LaNiP in P63/mmc, neutral La vacancy, site 2b at 0 0 0.25, La-rich
functional: r²SCAN
formation enthalpy: 4.1 eV

Y₃PdIn₅ in #157, neutral Pd self-interstitial, 27-atom cell, from the pure elements
functional: HSE06
remark: doubtful: it includes the strain energy of another functional's geometry
formation enthalpy: 0.2 eV

Na2PdCl6, neutral Na-on-Pd antisite in a sheet, 36-atom cell, from the pure elements
functional: SevenNet-0 (machine-learned potential)
remark: doubtful
formation enthalpy: 1.3 eV

ordered SnPtS₀.₅Se₃.₅ in #1, neutral Se-on-Pt antisite (next to 6 Se), 36-atom cell, from the pure elements
functional: PET-OMAD-S (machine-learned potential)
remark: doubtful: it includes the strain energy of another functional's geometry
formation enthalpy: 1.7 eV

NbGeTe₄, neutral vacant Te site (next to 2 Nb and 3 Te) in a sheet, 36-atom cell, from the pure elements
functional: rMS-RPBEl
remark: doubtful: it includes the strain energy of another functional's geometry
formation enthalpy: 1.0 eV

MgSnI₄ in #74, neutral vacant Sn site, Sn-rich
functional: r²SCAN
formation enthalpy: 1.9 eV

La₂N₂Te in #15, neutral vacant N site, N-rich
functional: r²SCAN
formation enthalpy: 1.5 eV

MgNi₄Cu in #216, neutral vacant Cu site, Cu-rich
functional: r²SCAN
remark: ends as Ni on Cu's site beside a vacancy of Ni
formation enthalpy: 1.2 eV

MoFeRh₁₄ in #123, neutral vacant Rh site (site 1 of 5), 32-atom cell, from the pure elements
functional: r²SCAN
formation enthalpy: 1.8 eV

YbZn₁₁ in #141, neutral Yb-on-Zn antisite (site 1 of 3), 24-atom cell, Yb-rich
functional: GGA-PBEsol
formation enthalpy: 0.0 eV

ScCoH3 in Cmcm, neutral H vacancy (4-fold site), 40-atom cell, from the pure elements
functional: r²SCAN
remark: doubtful: it includes the strain energy of another functional's geometry
formation enthalpy: 0.8 eV

Pt₂CuGa in #123, neutral vacant Ga site, 32-atom cell, from the pure elements
functional: PET-OMat-S (machine-learned potential)
formation enthalpy: 2.3 eV

RhZn₂Ga in #123, neutral vacant Ga site, 32-atom cell, from the pure elements
functional: GGA-PBEsol
remark: doubtful
formation enthalpy: 0.9 eV

Pt₇Al in #225, neutral vacant Pt site (next to 12 Pt), 32-atom cell, Al-rich
functional: PBEsol+SOC
formation enthalpy: 1.1 eV

spinel CdSc₂Se₄, neutral vacant Se site, Se-rich
functional: r²SCAN+rVV10
formation enthalpy: 3.1 eV

V4Mo3 in R-3m, neutral V vacancy (site 1 of 2), 28-atom cell, V-rich
functional: GGA-PBEsol
formation enthalpy: 3.5 eV